First-principles data

Mn₁₄FeGa(010) slab (Cmmm, #65) / r2SCAN / surface energy: 1.5 J/m²
Ag₃(SO₄)F (P4̄3m, #215) / HSE06 / theoretical band gap: 2.6 eV
orthorhombic Gd₂TiO₅ / r2SCAN / largest spin moment within a sphere: 6.87 μB / best other order less best altermagnet: -0.7 meV per magnetic atom
Sc4SiSeS2 (P2/m) / r2SCAN / electrons per atom (filled shells, S 3p): 4.8 / band centre from the Fermi level (filled shells, S 3p): -5.30 eV
SrNiAgGe2 (I-4m2) / r2SCAN / states at the Fermi level: 0.56 per eV per atom
CdAl₄Sb₄S (R3m, #160), point defect V_Sb, on the 3a site, fractional coordinates 0, 0, 0.95 / r²SCAN+rVV10 with HSE06 band edges (remark: further charges may be stable) / zero phonon line (electron capture at charge +1): 0.69 eV / relaxation energy (electron capture at charge +1): 0.46 eV / mean phonon energy (electron capture at charge +1): 14 meV / lower bound on the Huang Rhys factor (electron capture at charge +1): 33.6 / classical barrier to nonradiative capture (electron capture at charge +1): 0.03 eV
Hf₂Co₃Ni₄ (C2/m, #12), (010) biaxial strain, ε = -1.6% / PBEsol+DMFT / largest lasting moment of a d shell in the paramagnet: 0.483 μB / largest instantaneous moment of a d shell: 1.499 μB / mass enhancement of the quasiparticles: 1.694
PdAu₆Zn₂ (C2/m, #12) / r2SCAN / elastic constant (C44): 28.8 GPa / elastic constant (C55): 28.2 GPa / elastic constant (C66): 51.7 GPa / elastic constant (C15): -11.6 GPa / elastic constant (C25): 3.5 GPa / elastic constant (C35): -7.1 GPa
BiMg₂FeO₆ (R3, #146) / r²SCAN+U / volume: 11 Å³ per atom
W₂N (P6₃/mmc, #194) / r2SCAN / states at the Fermi level: 0.53 per eV per atom
BiAuS₂ (Cm, #8) / r²SCAN+rVV10 / volume: 24 Å³ per atom
ScNi2Ga2 (I4/mmm) / r2SCAN / interband ε2 (0.5 eV): 86 / interband ε2 (0.75 eV): 42 / interband ε2 (1 eV): 36 / interband ε2 (1.25 eV): 17 / interband ε2 (1.5 eV): 15 / interband ε2 (2 eV): 12